Tl2Mn2VSe4 [C2/m] was studied in r²SCAN with spin–orbit coupling, where its orbital moment μL of V for spins parallel to [0.09 0 1] equals -0.026 Bohr magnetons and its μ_orb of V (spins ∥ b) equals -0.027 Bohr magnetons. Within r²SCAN with spin–orbit coupling, Co2Ni5Cu [Immm, no. 71] is found to have a μ_orb of Co (spins ∥ b) of 0.075 Bohr magnetons and a m_orb(Co) for M ∥ c of 0.071 Bohr magnetons. Within r²SCAN with spin–orbit coupling, Fe6Ni5Cu [Cmmm, no. 65] is found to have a m_orb(Cu) for M ∥ c of 0.009 Bohr magnetons and a mL(Cu) with spins along the a direction of 0.009 Bohr magnetons. Within r²SCAN with spin–orbit coupling, Cr2RhPt [I-4m2, no. 119] is found to have a m_orb(Rh) for M ∥ c of 0.036 Bohr magnetons, a m_orb(Pt) for M ∥ c of -0.050 Bohr magnetons and a mL(Rh) with spins along the a direction of 0.039 Bohr magnetons. Mg3CrI8 [C2/m, no. 12] was studied in r²SCAN with spin–orbit coupling, where its μ_orb of Cr (spins ∥ b) equals 0.022 Bohr magnetons. Within r²SCAN with spin–orbit coupling, Ta2VMn [P4/mmm, no. 123] is found to have a m_orb(Mn) for M ∥ c of -0.014 Bohr magnetons and a mL(Mn) with spins along the a direction of -0.004 Bohr magnetons. Ti6Fe5Pt [Cmmm] was studied in r²SCAN with spin–orbit coupling, where its μ_orb of Pt (spins ∥ b) equals 0.038 Bohr magnetons. Within r²SCAN with spin–orbit coupling, Sc12Co6Ge [Im-3, no. 204] is found to have a mL(Sc) with spins along the a direction of -0.002 Bohr magnetons and a mL(Co) with spins along the a direction of 0.028 Bohr magnetons. Within r²SCAN with spin–orbit coupling, TiTaCrRu [P4mm, no. 99] is found to have a mL(Ru) with spins along the a direction of 0.007 Bohr magnetons. ScFe2B2 [I4/mmm, no. 139] was studied in r²SCAN with spin–orbit coupling, where its m_orb(Sc) for M ∥ c equals 0.002 Bohr magnetons and its m_orb(Fe) for M ∥ c equals 0.033 Bohr magnetons. Within r²SCAN with spin–orbit coupling, VPd3 [Pm-3m, no. 221] is found to have a mL(V) with spins along the a direction of -0.007 Bohr magnetons. Within r²SCAN with spin–orbit coupling, BaCrC [P4/nmm] is found to have a m_orb(Ba) for M ∥ c of -0.002 Bohr magnetons, a mL(Ba) with spins along the a direction of -0.002 Bohr magnetons and a mL(Cr) with spins along the a direction of -0.024 Bohr magnetons. Within r²SCAN with spin–orbit coupling, ScNb2Fe9 [R-3m, no. 166] is found to have a m_orb(Sc) for M ∥ c of -0.004 Bohr magnetons, a m_orb(Nb) for M ∥ c of -0.021 Bohr magnetons, a mL(Sc) with spins along the a direction of -0.001 Bohr magnetons and a mL(Nb) with spins along the a direction of -0.021 Bohr magnetons. Within r²SCAN with spin–orbit coupling, CsHgMoCl6 [P312, no. 149] is found to have a Mo orbital magnetic moment (spin quantization axis along [120]) of -0.056 Bohr magnetons. HfVSe4 [C2/m] was studied in r²SCAN with spin–orbit coupling, where its μ_orb of Hf (spins ∥ b) equals -0.002 Bohr magnetons and its μ_orb of V (spins ∥ b) equals -0.017 Bohr magnetons. Within r²SCAN with spin–orbit coupling, Tl3VCl7 [Cm, no. 8] is found to have an orbital moment μL of V for spins parallel to [1 0 0.83] of -0.036 Bohr magnetons and a μ_orb of V (spins ∥ b) of -0.033 Bohr magnetons. NiPd3 [Pnnm] was studied in r²SCAN with spin–orbit coupling, where its μ_orb of Ni (spins ∥ b) equals 0.068 Bohr magnetons and its mL(Ni) with spins along the a direction equals 0.066 Bohr magnetons. TaNi4Pt [F-43m, no. 216] was studied in r²SCAN with spin–orbit coupling, where its mL(Ni) with spins along the a direction equals 0.012 Bohr magnetons and its mL(Pt) with spins along the a direction equals 0.013 Bohr magnetons. V4NiRh4 [I4/mmm, no. 139] was studied in r²SCAN with spin–orbit coupling, where its mL(V) with spins along the a direction equals -0.006 Bohr magnetons and its mL(Ni) with spins along the a direction equals -0.001 Bohr magnetons. Within r²SCAN with spin–orbit coupling, Eu2H3Cl [P-3m1, no. 164] is found to have a mL(Eu) with spins along the a direction of -0.057 Bohr magnetons. Within r²SCAN with spin–orbit coupling, Co3Pt [C2/m] is found to have a μ_orb of Pt (spins ∥ b) of 0.090 Bohr magnetons. Within r²SCAN with spin–orbit coupling, Ta4Co2N [Fd-3m, no. 227] is found to have a mL(Co) with spins along the a direction of 0.122 Bohr magnetons. V6PdSn [Pm-3] was studied in r²SCAN with spin–orbit coupling, where its V orbital magnetic moment (spin quantization axis along [211]) equals -0.017 Bohr magnetons. ScFePd4Ga2 [P4/mmm, no. 123] was studied in r²SCAN with spin–orbit coupling, where its m_orb(Pd) for M ∥ c equals 0.006 Bohr magnetons and its mL(Pd) with spins along the a direction equals 0.008 Bohr magnetons. CrMoO4 [I4_1md, no. 109] was studied in r²SCAN with spin–orbit coupling, where its m_orb(Cr) for M ∥ c equals -0.030 Bohr magnetons, its m_orb(Mo) for M ∥ c equals -0.043 Bohr magnetons, its mL(Cr) with spins along the a direction equals -0.028 Bohr magnetons and its mL(Mo) with spins along the a direction equals -0.041 Bohr magnetons. Within r²SCAN with spin–orbit coupling, Co2MnO6 [P-1, no. 2] is found to have a Co orbital magnetic moment (spin quantization axis along [021]) of 0.010 Bohr magnetons, a Mn orbital magnetic moment (spin quantization axis along [021]) of -0.016 Bohr magnetons, an orbital moment μL of Co for spins parallel to [1 0 −0.09] of 0.055 Bohr magnetons and an orbital moment μL of Mn for spins parallel to [1 0 −0.09] of -0.014 Bohr magnetons. Within r²SCAN with spin–orbit coupling, Li2Hg(HF2)F4 [C2/m, no. 12] is found to have an orbital moment μL of Hg for spins parallel to [0.57 0 1] of 0.064 Bohr magnetons and a μ_orb of Hg (spins ∥ b) of 0.064 Bohr magnetons. NbVAs2 [Pnma, no. 62] was studied in r²SCAN with spin–orbit coupling, where its mL(Nb) with spins along the a direction equals 0.000 Bohr magnetons, its mL(V) with spins along the a direction equals -0.017 Bohr magnetons, its m_orb(Nb) for M ∥ c equals -0.003 Bohr magnetons and its m_orb(V) for M ∥ c equals -0.018 Bohr magnetons. BaV2As2 [I4/mmm, no. 139] was studied in r²SCAN with spin–orbit coupling, where its m_orb(V) for M ∥ c equals -0.024 Bohr magnetons and its mL(V) with spins along the a direction equals -0.024 Bohr magnetons. Within r²SCAN with spin–orbit coupling, Co2TiIn [P4/mmm, no. 123] is found to have a m_orb(Co) for M ∥ c of 0.041 Bohr magnetons and a mL(Co) with spins along the a direction of 0.051 Bohr magnetons. WCrRh6 [P4/mmm] was studied in r²SCAN with spin–orbit coupling, where its m_orb(W) for M ∥ c equals -0.011 Bohr magnetons and its mL(W) with spins along the a direction equals -0.023 Bohr magnetons. NiRh2Ir [I4/mmm, no. 139] was studied in r²SCAN with spin–orbit coupling, where its orbital moment μL of Rh for spins parallel to [0 1 0.32] equals 0.007 Bohr magnetons and its mL(Rh) with spins along the a direction equals 0.004 Bohr magnetons.